Simulation summary

When a random mixed crystal of LaTi₁.₅Cr₀.₅Al₂₀ in Fd3̄m is calculated with r²SCAN, the alloy mixing energy E_mix is 2.5 meV atom⁻¹, the enthalpic interaction parameter is 0.150 eV per shared site, the net spin magnetization is 0.02 Bohr magnetons per atom, the ρ_calc is 3.32 g/cm³ and the relative excess volume V^E/V_Vegard is 0.0 %.
We ran r²SCAN on a random alloy of Ca2Ge0.25Si0.75O4 in Pnma and found that its alloy mixing energy E_mix is 1.2 meV atom⁻¹, its enthalpic interaction parameter is 0.047 eV per shared site, its ρ_calc is 3.13 g/cm³ and its relative excess volume V^E/V_Vegard is 0.0 %.
When a random mixed crystal of Mg₀.₆₂₂Zn₀.₃₇₈Te in F4̄3m is calculated with r2SCAN+rVV10, the alloy mixing energy E_mix is 15.2 meV atom⁻¹, the enthalpic interaction parameter is 0.130 eV per shared site, the ρ_calc is 4.44 g/cm³ and the relative excess volume V^E/V_Vegard is 0.0 %.
When a random mixed crystal of Y₀.₆₆₇In₅.₃₃₃WO₁₂ in R3̄ is calculated with r²SCAN, the alloy mixing energy E_mix is 5.7 meV atom⁻¹, the enthalpic interaction parameter is 0.183 eV per shared site, the ρ_calc is 7.34 g/cm³ and the relative excess volume V^E/V_Vegard is 0.2 %.
When a random mixed crystal of Pt₀.₇₅Pd₀.₂₅Ge in Pnma is calculated with r²SCAN, the alloy mixing energy E_mix is -8.5 meV atom⁻¹, the enthalpic interaction parameter is -0.090 eV per shared site, the ρ_calc is 12.46 g/cm³ and the relative excess volume V^E/V_Vegard is 0.0 %.
We ran r²SCAN on a random mixed crystal of Ba₁.₈Ca₀.₂CuO₃ in Immm and found that its alloy mixing energy E_mix is 20.8 meV atom⁻¹, its enthalpic interaction parameter is 0.692 eV per shared site, its net spin magnetization is 0.00 Bohr magnetons per atom, its ρ_calc is 6.11 g/cm³ and its relative excess volume V^E/V_Vegard is 0.5 %.
We ran r²SCAN on a random mixed crystal of Ca₄Ir₀.₂₅Pd₀.₇₅O₆ in R3̄c and found that its alloy mixing energy E_mix is 0.4 meV atom⁻¹, its enthalpic interaction parameter is 0.023 eV per shared site, its net spin magnetization is 0.02 Bohr magnetons per atom, its ρ_calc is 4.58 g/cm³ and its relative excess volume V^E/V_Vegard is 0.0 %.
We ran r²SCAN on a random alloy of Hf0.233Ta0.767C in Fm-3m and found that its alloy mixing energy E_mix is -18.0 meV atom⁻¹, its enthalpic interaction parameter is -0.201 eV per shared site, its ρ_calc is 14.04 g/cm³ and its relative excess volume V^E/V_Vegard is -0.3 %.
We ran r2SCAN+rVV10 on a random mixed crystal of SnSe₀.₆₂₅Te₀.₃₇₅ in Pnma and found that its alloy mixing energy E_mix is 11.3 meV atom⁻¹, its enthalpic interaction parameter is 0.097 eV per shared site, its ρ_calc is 6.13 g/cm³ and its relative excess volume V^E/V_Vegard is 0.8 %.
We ran r²SCAN on a random mixed crystal of Ca₀.₇₄₆La₀.₂₅₄ in Fm3̄m and found that its alloy mixing energy E_mix is 60.4 meV atom⁻¹, its enthalpic interaction parameter is 0.319 eV per shared site, its ρ_calc is 2.60 g/cm³ and its relative excess volume V^E/V_Vegard is 0.3 %.
When a random mixed crystal of Hf₀.₂₃₃Zn₀.₇₆₇Rh in Pm3̄m is calculated with r²SCAN, the alloy mixing energy E_mix is -133.8 meV atom⁻¹, the enthalpic interaction parameter is -1.496 eV per shared site, the ρ_calc is 11.43 g/cm³ and the relative excess volume V^E/V_Vegard is -0.1 %.